Computed values

crystal & space group & system & functional & remark & result \\
\hline
LaFeSnO$_5$ & #12 & - & r2SCAN+U+rVV10 & - & formation energy from the elements -2.49 eV per atom \\
LaScO$_3$/SrTiO$_3$ heterojunction grown on GdScO$_3$(001) & - & - & a dielectric-dependent hybrid+SOC & this method failed a lab check: barrier for electrons & conduction band offset E$_c$(SrTiO$_3$) − E$_c$(LaScO$_3$) -2.54 eV \\
YBi$_2$O$_4$Cl & #123 & mobile electrons & HSE06+SOC & - & thermoelectric power at 900 K and a carrier density of 1e+18 cm⁻³ -494 μV/K; thermoelectric power at 900 K and a carrier density of 1e+19 cm⁻³ -298 μV/K; thermoelectric power at 900 K and a carrier density of 1e+20 cm⁻³ -126 μV/K \\
In$_6$Se$_7$ & #11 & at T = 300 K & r2SCAN+rVV10 & - & upper cut-off frequency enclosing 50% of the integrated spectral thermal conductivity κ(ω) for 100 nm grains 35 cm^-1; upper cut-off frequency enclosing 90% of the integrated spectral thermal conductivity κ(ω) for 100 nm grains 117 cm^-1 \\
Zr$_5$ZnSb$_2$ & #140 & - & r2SCAN & - & Zr 4d PDOS per atom integrated over occupied states 3.3; occupied Zr 4d band centre relative to E$_F$ -1.53 eV; Zn 3d PDOS per atom integrated over occupied states 9.9; occupied Zn 3d band centre relative to E$_F$ -6.92 eV; Sb 5s PDOS per atom integrated over occupied states 1.5; occupied Sb 5s band centre relative to E$_F$ -10.17 eV \\
Y3Mg2Au3In & Amm2 & (131) surface, ending in 2 Au over 2 Y & r2SCAN & - & work function Φ 3.54 eV \\
ScFe$_4$Al$_8$ & #139 & (100) surface plane, top layer ScAl$_4$, then Al & r2SCAN & - & work function Φ 4.45 eV \\
dimanganese nitride & #194 & - & r2SCAN & - & volume per atom 8.6 A^3/atom \\
BaAg$_2$AsTe$_4$ & #23 & - & r2SCAN+rVV10 & - & N(E$_F$) with SOC 0.43 per eV per atom \\
Na2TeO3 & P21/c & - & r2SCAN & - & specific heat c$_v$ at 298 K 0.561 kJ/(kg K) \\
Sc5Cu4In & P4/mmm & - & r2SCAN & - & ε″ (interband, 0.5 eV) 58; ε″ (interband, 0.75 eV) 23; ε″ (interband, 1 eV) 13; ε″ (interband, 1.25 eV) 11; ε″ (interband, 1.5 eV) 11; ε″ (interband, 2 eV) 9.9 \\
Cs3Be2PaO6 & P-3m1 & - & r2SCAN & - & energy separation ΔE to the next valence band 0.28 eV \\
TiNb$_2$Mo$_3$ & #65 & - & OFR2 & - & calculated band-gap energy 0.00 eV \\
L12 MgAg$_3$ & - & (111) surface plane, top layer MgAg$_3$, then MgAg$_3$ & r2SCAN & - & isotropic surface stress f (tensile positive) 1.1 N/m \\
Si_Ge at the NiGe(101)/Ge(111) interface & - & at a coverage of 1.79 × 10¹⁴ atoms cm⁻² & r2SCAN & an idealized interface; this method failed its lab check & electron barrier height 0.25 eV; valence-band Schottky barrier 0.11 eV \\
Fm-3m NaF(100) on Fm-3m Rb2PtCl6(100) & - & - & r2SCAN+rVV10 & - & work per unit area to separate the interface into two free surfaces 0.179 J/m^2; shortest interatomic distance across the interface 2.76 Å; interface dipole Δ -0.280 eV \\
Ta3Nb3Pt2 & R32 & - & r2SCAN & metallic, and in good metals electrons carry most of the heat & K/G 2.28; longitudinal elastic wave velocity (v$_l$) 4.97 km/s; transverse sound velocity 2.62 km/s; average acoustic velocity 2.93 km/s; T$_D$ 337 K; κ$_{min}$ 0.85 W m⁻¹ K⁻¹ \\
Yb2TeO6 & P321 & - & r2SCAN & - & Yb 5d PDOS per atom integrated over occupied states 1.1; occupied Yb 5d band centre relative to the VBM -3.13 eV; Yb 4f PDOS per atom integrated over occupied states 13; occupied Yb 4f band centre relative to the VBM -1.40 eV; Te 5s PDOS per atom integrated over occupied states 0.7; occupied Te 5s band centre relative to the VBM -9.33 eV \\
Ti$_5$MnSn$_3$ & #193 & - & r2SCAN & - & magnetic moment per atom 0.00 Bohr magnetons per atom \\
SrGa$_2$Sn$_2$ & #139 & - & r2SCAN & - & elastic constant C$_{11}$ 60.7 GPa; elastic constant C$_{12}$ 58.5 GPa; elastic constant C$_{13}$ 30.5 GPa; elastic constant C$_{33}$ 85.9 GPa; elastic constant C$_{44}$ 26.7 GPa; elastic constant C$_{66}$ 4.6 GPa \\
La$_2$Mn$_2$Al$_2$C & #12 & ferromagnetically ordered & PBEsol & - & mean density of states in a window of roughly ±0.4 eV centred on E$_F$ 0.898 states/eV per atom; spin polarization near the Fermi level -35.88 %; maximum site-projected spin moment 1.621 μ_B \\
V$_2$MoS$_2$Se$_4$ & #156 & - & LDA & - & mean density of states in a window of roughly ±0.2 eV centred on E$_F$ 0.681 states/eV per atom; maximum site-projected spin moment 0.001 μ_B; spin polarization near the Fermi level -6.07 % \\
Ti$_8$In & #139 & - & PET-OMat-S (machine-learned potential) & - & lowest zone-centre optic mode frequency (negative when imaginary) 106.0 cm^-1 \\
La3BO3N2 & Pnma & Be on B's site & r2SCAN with HSE06 band edges & - & no-phonon line energy for electron trapping by the defect in charge state 0 1.46 eV; structural relaxation energy after a defect of charge 0 captures an electron 0.87 eV; average phonon energy for electron capture in charge state 0 62 meV; Huang–Rhys factor (lower bound) for electron capture in the 0 charge state 14.1; classical nonradiative multiphonon (NMP) barrier for electron capture in charge state 0 0.10 eV \\
BaRhInGe & #129 & - & r2SCAN & - & resistivity × MFP, worst axis 288 ×10⁻¹⁶ Ω m² \\
Pd$_3$Cu$_3$Zn$_2$ & #47 & - & r2SCAN & - & resistivity × MFP, worst axis 14.8 ×10⁻¹⁶ Ω m² \\
TlAu$_3$O$_6$ & #12 & free-standing 2D crystal, 1 monolayer & LDA & - & cleavage energy E$_{cl}$ 0.65 J/m^2 \\
Fe$_3$Pd$_4$Pt & #51 & - & r2SCAN & - & volume per atom 14.1 A^3/atom \\
lithia & #62 & (101) surface plane, top layer Li$_2$O, then Li, from the bulk band edges & r2SCAN & The electron affinity lies outside the usual range, so it may be wrong & E$_{vac}$ − E$_{CBM}$ -3.92 eV \\
RaGd$_2$CoO$_5$ & #71 & - & r2SCAN+U & - & energy above the ground-state hull 0.0 meV atom⁻¹; volumetric mass density 8.63 g cm⁻³; formation energy with SOC -3.032 eV per atom \\
Mg$_2$PdF$_8$ & #12 & (021) surface plane, top layer F, then MgF$_2$, from the bulk band edges & r2SCAN & - & surface ionization potential 9.95 eV \\
C$_{17}$H$_{14}$O$_8$ & #2 & - & r2SCAN+rVV10 & - & calculated smallest direct gap 1.75 eV \\